Within r2SCAN, CaCuAl2 [#63] is found to have a density of 3.40 g/cm³, an energy above competing phases of -33 meV/atom, a cohesive energy of 3.65 eV/atom and a states at Fermi level of 0.35 per eV per atom.
Nb6PbSb [#200] was studied in PBEsol with the coupling to phonons, where its Sommerfeld coefficient γ equals 48.12 mJ/(mol K²).
Within HSE06@PBE, the (10-10) surface of wurtzite AlN [P63mc] (10.7 Å film) is found to have a calculated band gap of 4.0 eV. Experimentally, bulk AlN (wurtzite, P63mc) has a band gap of 6.0 eV (300 K).
K2MgGeS4 [#121] was studied in r²SCAN+rVV10, where its density equals 2.70 g/cm³, its energy above competing phases equals 12 meV/atom and its cohesive energy equals 3.75 eV/atom.
RbCoMnS3 [#20] was studied in r2SCAN, where its largest atomic moment equals 3.37 μB and its magnetisation equals 0.00 T.
Sr2HgN2 [I4/mmm] was studied in HSE06@PBE, where its calculated band gap equals 1.2 eV.
Within PBE, NiAs-type MgSe [#194] is found to have an energy relative to the rocksalt structure of 6.69 meV/atom.
Within r2SCAN, MnFeIr4 [P4/mmm] is found to have a net magnetic moment of 0.0 μB per atom.